At the PBEsol+DMFT level, beta-divanadium nitride (V2N) (P-31m) shows a linear specific heat coefficient γ of 4.974 mJ/(mol K²).
At the r²SCAN+rVV10 level, CuAu-ordered copper aluminum diselenide (CuAlSe2) (P-4m2) shows a vibrational entropy at 50 K of 22.0 J/(mol K), a vibrational entropy at 100 K of 55.2 J/(mol K), a vibrational entropy at 200 K of 107.2 J/(mol K), a vibrational entropy at 298 K of 142.8 J/(mol K), a vibrational entropy at 600 K of 209.6 J/(mol K) and a vibrational entropy at 1000 K of 260.0 J/(mol K).
According to r²SCAN, Ti3NiPd3As4 (Pm) has an energy above the convex hull of 15 meV/atom, an E_coh per atom of 4.60 eV/atom, a Fermi-level density of states of 0.22 per eV per atom, a bare electronic specific heat coefficient γ of 5.6 mJ/(mol K²) and a crystal density of 7.68 g/cm^3.
According to r²SCAN, Y2AgZn4Al3 (P-4m2) has an energy above the convex hull of 56 meV/atom, an E_coh per atom of 3.15 eV/atom, a Fermi-level density of states of 0.34 per eV per atom, a bare electronic specific heat coefficient γ of 8.1 mJ/(mol K²) and a crystal density of 5.61 g/cm^3.
According to r²SCAN+rVV10, Ag5In2Cl12 (C2/m) has an energy above the convex hull of 29 meV/atom, an E_coh per atom of 2.91 eV/atom, a Fermi-level density of states of 0.09 per eV per atom, a bare electronic specific heat coefficient γ of 3.8 mJ/(mol K²) and a crystal density of 4.41 g/cm^3.
At the harmonic phonons in HSE06 (as a correction to r²SCAN's) level, GaVO4 (Cmcm) shows a phonon entropy at 298 K calculated with the HSE06 hybrid functional of 99.6 J/(mol K), a C_V (298 K, harmonic, HSE06) of 106.8 J/(mol K), a high-to-low edge ratio of the lowest-lying vibrational band gap with the HSE06 hybrid functional (1 for a gapless spectrum) of 1.16, an ω_max(Γ) (HSE06, no LO-TO splitting) of 1000 1/cm, a frequency of the most unstable phonon mode in HSE06 (negative, or 0 if all modes are stable) of 0 1/cm and a HSE06 frequency of the softest zone-centre optic mode (negative when imaginary) of 157 1/cm.
According to PBEsol+DMFT, HfZr2TiN4 (Pmmm) has a linear specific heat coefficient γ of 7.568 mJ/(mol K²).
According to PBEsol+DMFT, MgSc2Ti (P4/mmm) has a linear specific heat coefficient γ of 9.788 mJ/(mol K²).
According to PBEsol+DMFT, Nb2VS2Se4 (P3m1) has a linear specific heat coefficient γ of 32.796 mJ/(mol K²).
At the r²SCAN level, Y6ZnSe5 (C2/m) shows an energy above the convex hull of 0.0 meV/atom, an E_coh per atom of 5.02 eV/atom, a Fermi-level density of states of 0.32 per eV per atom, a bare electronic specific heat coefficient γ of 9.1 mJ/(mol K²) and a crystal density of 5.66 g/cm^3.
At the r²SCAN level, NaPt2Ga2 (P4/mbm) shows an energy above the convex hull of 0.0 meV/atom, an E_coh per atom of 4.29 eV/atom, a Fermi-level density of states of 0.25 per eV per atom, a bare electronic specific heat coefficient γ of 3.00 mJ/(mol K²), a crystal density of 11.38 g/cm^3 and a formation energy with SOC of -0.636 eV/atom.
According to r²SCAN, harmonic, at constant volume, TiNb2C2 (R-3m) has a constant-volume heat capacity at 298 K (r2SCAN, harmonic approximation) of 92.5 J/(mol K).